Simulation summary

* yttrium carbonate (space group I213, No. 199), N(O), Wyckoff 24c, x = 0.0, y = 0.37, z = 0.27, in the chemical potential limit that most favors the defect: r2SCAN with HSE06 band edges formation energy with Fermi level in mid gap 2.76 eV
* silver zirconium phosphate (space group R-3c, No. 167), V(O), 36f site at (0.02, 0.2, 0.2), most favorable growth conditions for the defect: r2SCAN with HSE06 band edges (remark: further charges may be stable) formation energy with Fermi level in mid gap 3.20 eV
* cubic indium germanate, Sn(In), in the growth environment that most promotes this defect: r2SCAN with HSE06 band edges (remark: further charges may be stable) formation energy with Fermi level in mid gap -0.49 eV
* zirconium pyrophosphate (space group Pnnm, No. 58), Ta(Zr), in the growth environment that most promotes this defect: r2SCAN with HSE06 band edges (remark: further charges may be stable; The perfect crystal gains by a distortion that a defect or a carrier set off in another calculation, so it is probably unstable at 0 K, and these numbers are for the undistorted form) formation energy with Fermi level in mid gap -0.16 eV
* zinc thiogallate (space group P-42m, No. 111), Al(Zn), in the growth environment that most promotes this defect: r2SCAN with HSE06 band edges formation energy with Fermi level in mid gap -0.17 eV
* Cu2In2Te3S (space group C2, No. 5), F(S), in the growth environment that most promotes this defect: r2SCAN+rVV10 with HSE06 band edges (remark: further charges may be stable) formation energy with Fermi level in mid gap 1.58 eV
* epsilon-gallium selenide, P(Se), 2i site, fractional coordinates 2/3, 1/3, 0.15, growth regime where this defect forms most readily: r2SCAN+rVV10 with HSE06 band edges formation energy with Fermi level in mid gap 0.58 eV
* gamma-tellurium dioxide (space group P212121, No. 19), H(i), in the growth environment that most promotes this defect: r2SCAN with HSE06 band edges formation energy with Fermi level in mid gap 0.48 eV
* 15R-silicon carbide (space group R3m, No. 160), P(C), Wyckoff site 3a, (x, y, z) = (0, 0, 0.32), atomic chemical potentials minimizing the defect formation energy: r2SCAN with HSE06 band edges formation energy with Fermi level in mid gap 1.36 eV
* In3GaO6 (space group R-3, No. 148), H(i), in the growth environment that most promotes this defect: r2SCAN with HSE06 band edges formation energy with Fermi level in mid gap -0.22 eV
* Sb8Se3S9 (space group P-1), Se vacancy, site 2i at 0.27 0.3 0.29, in the growth that favours it most: r2SCAN+rVV10 with HSE06 band edges (remark: further charges may be stable) formation energy with Fermi level in mid gap 0.80 eV
* Bi3GaS6 (space group Cmc21, No. 36), Ga(Bi), Wyckoff position 8b at (0.19, 0.4, 0.07), most favourable chemical potential limit for the defect: r2SCAN+rVV10 with HSE06 band edges formation energy with Fermi level in mid gap 0.33 eV
* low clinoenstatite magnesium metasilicate, Si(Mg), 4e (0.24, 0.01, 0.46), under optimal growth conditions for forming this defect: r2SCAN with HSE06 band edges (remark: further charges may be stable) formation energy with Fermi level in mid gap 1.79 eV
* Ag2InAlTe4 (space group I-4, No. 82), V(Te), in the growth environment that most promotes this defect: r2SCAN+rVV10 with HSE06 band edges formation energy with Fermi level in mid gap 2.09 eV
* Al2BiSb (space group I-42d), interstitial Bi, in the growth that favours it most: r2SCAN+rVV10 with HSE06 band edges (remark: further charges may be stable) formation energy with Fermi level in mid gap 3.24 eV
* La3BO3N2 (space group Pnma, No. 62), Be(B), in the growth environment that most promotes this defect: r2SCAN with HSE06 band edges formation energy with Fermi level in mid gap 1.53 eV
* Cs3B6H12Se4Br (space group P63mc, No. 186), B(Se), 6c site (0.23, 0.77, 0.6), in equilibrium with the host's decomposition products: r2SCAN with HSE06 band edges formation energy with Fermi level in mid gap 2.40 eV
* Hg2P3Cl (space group C2/c), Br on Cl's site, in the growth that favours it most: r2SCAN with HSE06 band edges formation energy with Fermi level in mid gap 0.02 eV
* gallium(II) sulfide (space group R-3m, No. 166), V(S), in the growth environment that most promotes this defect: r2SCAN+rVV10 with HSE06 band edges formation energy with Fermi level in mid gap 1.64 eV
* AgMg2AlTe4 (space group I-42m), Te vacancy, in the growth that favours it most: r2SCAN+rVV10 with HSE06 band edges formation energy with Fermi level in mid gap 2.65 eV
* AgBiSCl2 (space group Cmcm, No. 63), Sr(Ag), in the growth environment that most promotes this defect: r2SCAN with HSE06 band edges formation energy with Fermi level in mid gap 0.96 eV
* MgSn2O3 (space group Pnma), In on Sn's site, site 4c at 0.27 0.25 0.5, in the growth that favours it most: r2SCAN with HSE06 band edges (remark: further charges may be stable) formation energy with Fermi level in mid gap 0.41 eV
* rocksalt magnesium selenide, Br(Se), in the growth environment that most promotes this defect: r2SCAN with HSE06 band edges (remark: further charges may be stable) formation energy with Fermi level in mid gap -0.52 eV
* rhombohedral BiAlO3, F(O), in the growth environment that most promotes this defect: r2SCAN with HSE06 band edges (remark: further charges may be stable) formation energy with Fermi level in mid gap 0.09 eV